DFT results

Mn6O5F7 in P1, triclinic / r2SCAN+U / states at the Fermi level per eV per atom of its element (Mn 3d): 0.15 / states at the Fermi level per eV per atom of its element (O 2p): 0.088 / states at the Fermi level per eV per atom of its element (F 2p): 0.019
intermetallic Ba2InGa in P4/mmm, tetragonal / r2SCAN / states at the Fermi level per eV per atom of its element (Ba 5d): 0.054 / states at the Fermi level per eV per atom of its element (In 5s): 0.006 / states at the Fermi level per eV per atom of its element (In 5p): 0.052 / states at the Fermi level per eV per atom of its element (Ga 4s): 0.004 / states at the Fermi level per eV per atom of its element (Ga 4p): 0.083